r²SCAN+U shifted to the HSE06 gap gives SrCo2O4 [Pmmn] a refractive index at 589 nm for light polarized along a of 2.28, a refractive index along the b axis at 589 nm of 2.14 and a nc(589 nm) of 2.29.

r²SCAN+rVV10 shifted to the HSE06 gap predicts that Am2AtBr3 [P63mc] has a refractive index n (λ → ∞) of 2.16, an ion-clamped dielectric constant of 4.68, a refractive index n (λ = 589 nm) of 2.71, a long-wavelength Δn of 0.231, a refractive-index anisotropy at 589 nm of 0.750 and an absorption threshold for vertical transitions at α = 1 μm⁻¹ of 1.97 eV.

HSE06 hybrid DFT predicts that lithium-site neodymium in lithium hafnate (Li2HfO3) [C2/c] (Wyckoff 4e, x = 0, y = 0.24, z = 0.25) (remark: 4f levels left out) has a (+/2+) level relative to the valence band maximum of 5.09 eV, a (+/2+) level's depth below the conduction band minimum of 0.93 eV, a (0/+) level relative to the valence band maximum of 5.29 eV, a (0/+) level's depth below the conduction band minimum of 0.73 eV, a (-/0) level relative to the valence band maximum of 5.72 eV and a (-/0) level's depth below the conduction band minimum of 0.30 eV.

r2SCAN meta-GGA predicts that a (121)-oriented surface of TaBeGa intermetallic [Imma] has an E_surf of 2.2 J m⁻².

r²SCAN+U predicts that Fe3B7O13Cl [R3c] has a ratio of bulk modulus to shear modulus of 1.66, a compressional wave velocity of 8.60 km/s, a shear sound velocity of 4.97 km/s, an average sound speed v_avg of 5.52 km/s, a Debye temperature of 777 K and a lower limit of lattice thermal conductivity of 2.3 W/m·K.

r²SCAN+rVV10 with HSE06 band edges predicts that I4/mmm Bi2O2Te(112) on P63/mmc MoSe2(0001) has a VBM of the film relative to the substrate of 0.671 eV and a CBM of the film relative to the substrate of -0.529 eV.

r²SCAN+rVV10 shifted to the HSE06 gap predicts that CsTlCdBr4 (cesium thallium cadmium bromide) [P21/m] has an absorption threshold for vertical transitions at α = 1 μm⁻¹ of 4.50 eV, a calculated absorption onset energy minus bandgap of 0.10 eV, an absorption threshold for vertical transitions at α = 10 μm⁻¹ of 4.69 eV, a direct contribution to the absorption coefficient at 589 nm of 0.00 per μm and a η_max of an ideal 0.5 μm thick solar cell (direct transitions only) of 0.0 %.

r2SCAN meta-GGA gives Mg8PtAg2 [C2/m] a shortest Mg–Pt distance of 2.66 Å and a shortest Mg–Ag distance of 2.81 Å.

HSE06 hybrid DFT predicts that MgTl2HfTe4 [P4/nbm] has a calculated band-gap energy of 1.7 eV.

r2SCAN meta-GGA gives Zn5Ga2 intermetallic [Ibam] a reflectance at 450 nm of 84 %, a reflectance at 550 nm of 84 %, a reflectance at 633 nm of 85 % and a reflectance at 650 nm of 85 %.

r2SCAN meta-GGA gives Sc3P2Te [P-3m1] an interband ε2 at 3 eV of 12 and an interband ε2 at 5 eV of 9.6.

AK13 predicts that Al6P2As3Sb [P-4m2] (remark: doubtful) has a mh* (harmonic average over directions) of 0.501 m0.

r²SCAN+rVV10 shifted to the HSE06 gap predicts that FrMgI3 (francium magnesium iodide) [P63/mmc] has an absorption threshold for vertical transitions at α = 1 μm⁻¹ of 4.67 eV, a calculated absorption onset energy minus bandgap of 0.64 eV, an absorption threshold for vertical transitions at α = 10 μm⁻¹ of 5.61 eV, a direct contribution to the absorption coefficient at 589 nm of 0.00 per μm and a η_max of an ideal 0.5 μm thick solar cell (direct transitions only) of 0.0 %.

r2SCAN meta-GGA gives InSbS4 [P2/m] an elastic shear modulus of 16 GPa and a modulus of elasticity of 39 GPa.

PBEsol+DMFT predicts that a (001)-oriented surface of Ti6C2N [P42/mnm] (thickness t = 9.2 Å) has a maximum dynamically screened moment of a d shell in the paramagnetic state of 0.278 Bohr magnetons, a highest instantaneous on-site magnetic moment of the d electrons of 1.590 Bohr magnetons and a mass enhancement factor of 1.256.

r2SCAN meta-GGA gives Rb3(O2)F5 [Cc] a formation energy relative to the convex hull of 47 meV per atom, a cohesive energy of 2.99 eV/atom and a density of 2.83 g cm⁻³.

r2SCAN meta-GGA gives Ni2CuZn5 intermetallic [I4/mmm] a density of states N(E) averaged over approximately EF ± 0.2 eV of 0.384 states/eV per atom.

HSE06 hybrid DFT gives Zn5In2O8 (zinc indium oxide) [I-4m2] a calculated band-gap energy of 1.8 eV. When Zn5In2O8 (R-3m) is measured, the optical gap is 3.12 eV (film, optical absorption).

r2SCAN meta-GGA predicts that Ba2PtTiO6 (barium platinum titanium oxide) [Fm-3m] has a 1D u_rms(Ba) at 298 K of 0.069 Å, a 1D u_rms(Pt) at 298 K of 0.046 Å, a 1D u_rms(Ti) at 298 K of 0.063 Å and a 1D u_rms(O) at 298 K of 0.077 Å.

r2SCAN meta-GGA predicts that CrAs4 (chromium arsenide) [C2/c] has an enthalpy of formation of -0.1 eV/atom.

r2SCAN meta-GGA gives B8 aluminum arsenide (absolute temperature 300 K) a 50% thermal conductivity accumulation frequency at 100 nm grain size of 111 cm-1 and a 90% thermal conductivity accumulation frequency at 100 nm grain size of 227 cm-1.

r2SCAN meta-GGA gives In6SnO7(OH)7 [P1] a bulk modulus B0 of 139 GPa.

r²SCAN+rVV10 with HSE06 band edges predicts that chlorine-site selenium in tungsten dichloride dioxide (WO2Cl2) [Pmc21] (in equilibrium with the host's decomposition products) (remark: further charges may be stable) has a defect formation energy at mid-gap of 1.00 eV.

HSE06 hybrid DFT gives Be2CoBr6 [C2/c] a highest Co on-site moment magnitude within atom-centered spheres of 2.63 Bohr magnetons.